1. LiCoSi2O6 [R3]: G0W0+BSE energy of the lowest bright exciton 5.150 eV
2. CaCu5-type YFe5 [P6/mmm]: r2SCAN largest atomic moment 2.77 μB, magnetisation 1.58 T, size of the spin polarisation at Fermi level 65 %, lead of parallel spins over the best other order 163 meV per magnetic atom
3. MnPS3(001)/AlN(10-10) heterointerface: r²SCAN+rVV10 with HSE06 band edges valence offset (film less substrate) -0.0595 eV, conduction offset (film less substrate) -2.72 eV
4. ZrGaAl2 [I4/mmm]: PBEsol (remark: without LO-TO splitting) highest zone-center phonon frequency 305 cm⁻¹
5. Sr2Pt4Zn3Si [P-4m2]: r2SCAN (remark: metallic, and in good metals electrons carry most of the heat) bulk over shear modulus 4.10, longitudinal sound speed 3.70 km/s, transverse sound speed 1.59 km/s, mean sound speed 1.80 km/s, Debye temperature 200 K, minimum lattice thermal conductivity 0.53 W/(m K)
6. CaPt5As [R-3]: r2SCAN mean Bader basin volume (Ca) 12.2 Å³, mean Bader basin volume (Pt) 19.0 Å³, mean Bader basin volume (As) 14.6 Å³
7. ammonium sulfate ((NH4)2SO4) [Pna21]: HSE06 theoretical band gap 7.26 eV
8. HfZrS2Te2 [P-3m1], (0001) in-plane biaxial strain of +1.5%: rVV10 lowest optical phonon at the zone centre (negative if imaginary) 25.07 cm⁻¹
9. α-bismuth: r²SCAN+rVV10 interband ε2 (3 eV) 7.9, interband ε2 (5 eV) 2.8
10. antiperovskite La3AlN: r2SCAN surface energy of the lowest termination of the easiest face 0.78 J/m², work function of the lowest termination of the easiest face 2.71 eV
11. iron monoaluminide (FeAl) [Imma], +3% biaxial (001) strain at constant perpendicular cell length: WC net magnetic moment 0.99 μB per atom
12. KNa2PS4 [I-42m]: r²SCAN+rVV10 energy above hull 14 meV/atom, cohesive energy 3.47 eV/atom, density 2.08 g/cm³
13. Na4MgTeO6 [C2], N_O center, Wyckoff 4c, x = 0.2, y = 0.65, z = 0.71, in the chemical potential limit that most favors the defect: r²SCAN with HSE06 band edges formation energy with Fermi level at valence band top (charge +1) 2.30 eV, formation energy with Fermi level at valence band top (charge 0) 3.65 eV, formation energy with Fermi level at valence band top (charge -1) 6.67 eV
14. K3MnS3 [P21/c]: r²SCAN+rVV10 largest spin moment within a sphere 3.35 μB, best other order less best altermagnet -38 meV per magnetic atom
15. Zn5Te4S [Imm2], at a temperature of 300 K: r²SCAN+rVV10 lattice thermal conductivity (a) 10 W/(m K), lattice thermal conductivity (b) 7.9 W/(m K), lattice thermal conductivity (c) 9.0 W/(m K)
16. Ga3AlPAs3 [Pmm2], Zn substituting for Al, 1 in 4: PET-MAD-S 1.6 (machine-learned potential) substitution energy 0.79 eV